First-principles data

formula; symmetry; theory; remark; result
ZrAgGe; I4/mmm; r2SCAN; -; "cell volume 221.7 Å³; number of atoms in the cell 12"
Sc2Te3; R-3c; PET-OMAD-S (machine-learned potential); -; "cell volume (hexagonal axes, 30 atoms) 878.7 Å³; volume per atom 29.29 Å³"
Zn2Ge2TeSe; Pm; PBEsol; -; "cell volume 123.7 Å³; number of atoms in the cell 6"
GaRhF6; R32; r2SCAN; -; "cell volume (hexagonal axes) 2779 Å³; number of formula units Z 30"
YLuO3; P3m1; revTPSS; -; cell volume (Z = 1) 64.94 Å³
CuPO2; I-42d; MACE-MPA-0 (machine-learned potential); -; "cell volume 189.3 Å³; number of formula units Z 4; volume per atom 11.83 Å³"
ZnAgVO4; I-4; HSE06; -; cell volume (Z = 2) 218.5 Å³
LaNi2BiC; Cmcm; HSE06; -; cell volume (Z = 4) 357.0 Å³
ordered Mg0.25Hg0.75S; I-42m; HSE06; -; "cell volume 401.3 Å³; number of atoms in the cell 16"
TiTaB4; P6/mmm; r2SCAN; -; cell volume (6 atoms) 52.80 Å³
La2Ir2Zn; Immm; r2SCAN; -; "cell volume 220.3 Å³; number of atoms in the cell 10; volume per atom 22.03 Å³"
TiNbCu2Si4; P4mm; HSE06; -; "cell volume 109.9 Å³; number of formula units Z 1"
Ge7C; Amm2; r2SCAN; -; cell volume (16 atoms) 319.5 Å³
BaInAl3; F222; r2SCAN; -; cell volume (20 atoms) 503.2 Å³
C20H14MnO10; P-1; LDA+U; -; "cell volume 386.7 Å³; number of formula units Z 1; volume per atom 8.594 Å³"
Cs2RbCaCl5; Pmc21; r²SCAN+rVV10; -; "cell volume 1956 Å³; number of formula units Z 6"
Cu2HgGeS3Te; Cm; HSE06; -; "cell volume 354.8 Å³; number of formula units Z 2"
Ba2TaIrO6; P4/mmm; PBEsol; -; cell volume (Z = 1) 132.8 Å³
NdRuSi2; P21/m; r2SCAN; -; cell volume (Z = 2) 147.8 Å³
GeSn3; Cmme; GFN1-xTB (tight binding); -; "cell volume 519.0 Å³; number of formula units Z 4"
Al2CS; R-3m; optB88-vdW; -; "cell volume (hexagonal axes) 147.3 Å³; number of formula units Z 3; volume per atom 12.27 Å³"
Y3Co2Zn; P4/mmm; HISS; -; "cell volume 130.6 Å³; number of atoms in the cell 6"
LiAlVO3; C2/m; r2SCAN; -; cell volume (24 atoms) 208.8 Å³
ordered GaBr0.75Cl0.25; Cm; r²SCAN+D3(BJ); doubtful: it relaxed to a cell whose proportions differ from the given one's by over 8%; "cell volume 457.0 Å³; number of atoms in the cell 16; volume per atom 28.56 Å³"
TaMoN2; P3m1; vdW-DF-C09; -; cell volume (8 atoms) 98.94 Å³
Ca6CuN; C2/m; r²SCAN+rVV10; -; "cell volume 487.2 Å³; number of atoms in the cell 16"
SnGeC; F222; r2SCAN; -; "cell volume 452.3 Å³; number of atoms in the cell 24; volume per atom 18.85 Å³"
vacancy-ordered double perovskite Cs2SnCl6; Fm-3m; PBE; -; "cell volume (36 atoms) 1243 Å³; volume per atom 34.53 Å³"
InAl4GaN6; P3m1; PBEsol; -; "cell volume 136.8 Å³; number of atoms in the cell 12"
Hf5Ti2B2; I4/mmm; r2SCAN; -; cell volume (18 atoms) 326.3 Å³
Al3BP4; Pmm2; PET-MAD-S 1.6 (machine-learned potential); -; "cell volume 145.5 Å³; number of formula units Z 1"
LiGeBiTe3; P3m1; HSE06; -; cell volume (6 atoms) 171.9 Å³